GdYCu2O2Te2 (space group P4mm, no. 99) by DFT-r2SCAN → modulus of the Gd atomic spin moment with SO coupling 6.83 Bohr magnetons
V6CoIr5 (space group C2/m, no. 12) by DFT-r2SCAN → modulus of the Co atomic spin moment with SO coupling 1.27 Bohr magnetons, net spin magnetisation including spin-orbit coupling 2.00 μB per formula unit
ThCr2Si2-type TlCo2Se2 (space group I4/mmm, no. 139) by DFT-r2SCAN → modulus of the Co atomic spin moment with SO coupling 2.01 Bohr magnetons
K4U3MoO12 (space group I4/mmm) by r2SCAN+U → modulus of the Mo atomic spin moment with SO coupling 1.78 Bohr magnetons, net spin magnetisation including spin-orbit coupling 3.93 μB per formula unit
Sc5CoAu4 (space group P4/mmm, no. 123) by DFT-r2SCAN → modulus of the Co atomic spin moment with SO coupling 1.54 Bohr magnetons
RbNiPuS3 (space group Cmcm, no. 63) by DFT-r2SCAN → modulus of the Ni atomic spin moment with SO coupling 1.04 Bohr magnetons, modulus of the Pu atomic spin moment with SO coupling 4.05 Bohr magnetons, net spin magnetisation including spin-orbit coupling 2.85 μB per formula unit
InCrTe4 (space group C2/m, no. 12) by r2SCAN+rVV10 → modulus of the Cr atomic spin moment with SO coupling 3.18 Bohr magnetons, modulus of the Te atomic spin moment with SO coupling 0.11 Bohr magnetons
TaCo3 (space group R-3m, no. 166) by DFT-r2SCAN → modulus of the Ta atomic spin moment with SO coupling 0.27 Bohr magnetons, net spin magnetisation including spin-orbit coupling 1.90 μB per formula unit
CoRhIO6 (space group P-31c, no. 163) by DFT-r2SCAN → modulus of the Co atomic spin moment with SO coupling 2.59 Bohr magnetons
GdPtSn (space group Pnma, no. 62) by DFT-r2SCAN → modulus of the Gd atomic spin moment with SO coupling 7.06 Bohr magnetons
NiPtSe4 (space group P2/m, no. 10) by r2SCAN+rVV10 → modulus of the Ni atomic spin moment with SO coupling 0.26 Bohr magnetons, net spin magnetisation including spin-orbit coupling 0.23 μB per formula unit
Rb4U3PuO12 (space group I4/mmm, no. 139) by r2SCAN+U → modulus of the Pu atomic spin moment with SO coupling 3.41 Bohr magnetons
HfCrIn5 (space group P4/mmm, no. 123) by DFT-r2SCAN → modulus of the Cr atomic spin moment with SO coupling 3.43 Bohr magnetons
Ag2PbPuCl8 (space group P-1) by r2SCAN+rVV10 → modulus of the Pu atomic spin moment with SO coupling 3.81 Bohr magnetons, net spin magnetisation including spin-orbit coupling 3.85 μB per formula unit
Tl4MnBr6 (space group P4/mnc, no. 128) by r2SCAN+U+rVV10 → modulus of the Mn atomic spin moment with SO coupling 4.53 Bohr magnetons
Mg14CoBi (space group P-6m2, no. 187) by DFT-r2SCAN → modulus of the Co atomic spin moment with SO coupling 1.86 Bohr magnetons